DFT results

With HSE06, we obtain for CoO9P3 [Pccn] a computed E_gap of 3.28 eV.
Calculations on CdMg4O5 [P2_1/m] with r2SCANh yield a computed E_gap of 3.02 eV.
With r2SCAN, we obtain for NO2Ti3 [P-3m1] a computed E_gap of 0.00 eV.
With HSE06, we obtain for CoCu5 [P4/mmm] (ε_[001] = +2.25%, uniaxial) a computed E_gap of 0.00 eV.
With HSE06, we obtain for Cl5InMnSr [C2/c] a computed E_gap of 4.58 eV.
With r2SCAN, we obtain for monoclinic hafnium molybdate [C2/c] (ε_[100] = +1.5%, uniaxial) a computed E_gap of 3.32 eV.
Calculations on PaS6Sr2Tb [P2_1/c] with HSE06 (remark: 4f levels left out) yield a computed E_gap of 3.20 eV.
Calculations on double perovskite GeLa2MgO6 with TM yield a computed E_gap of 4.37 eV.
Calculations on CaCl6Cs2Sn [Fm-3m] with HSE06 yield a computed E_gap of 4.46 eV.
Calculations on CoY8Zn2 [C2/m] with r2SCAN yield a computed E_gap of 0.00 eV.
With HSE06, we obtain for Zn2ZrO4 [C2/m] a computed E_gap of 4.69 eV.
Calculations on C13H17ClN4O3 [P-1] with HSE06 yield a computed E_gap of 3.23 eV.
With r2SCAN, we obtain for FeGaH6Na [P312] a computed E_gap of 1.69 eV.
With HSE06, we obtain for Be2GeSiAs4 [I-4] a computed E_gap of 1.26 eV.
Calculations on Cu2GaO4Sc [P-3m1] with HSE06 yield a computed E_gap of 2.52 eV.
Calculations on Mn2NbZr2 [Immm] with r2SCAN yield a computed E_gap of 0.00 eV.
With HSE06, we obtain for BaLi2O2 [I41/amd] a computed E_gap of 4.22 eV.
With r2SCAN, we obtain for CoNi2Ti [I4/mmm] a computed E_gap of 0.00 eV.
Calculations on a (001)-oriented film of KNaSe2Zn (approximately 8 Å thick, indexed in the ordered unit cell, with S on the outermost Se sites) with r2SCAN yield a computed E_gap of 2.63 eV.
With HSE06, we obtain for C22H22Cl2S2 [P-1] a computed E_gap of 3.25 eV.
Calculations on As4BrLa5 [I4/m] with r2SCAN+rVV10 yield a computed E_gap of 0.00 eV.
With HSE06, we obtain for LaMnN3 [P-1] a computed E_gap of 1.54 eV.
With r2SCAN, we obtain for Ag4Ge3SnSr2 [P-4m2] a computed E_gap of 0.00 eV.
Calculations on AsCrNiO6 [P4_2nm] with HSE06 yield a computed E_gap of 0.45 eV.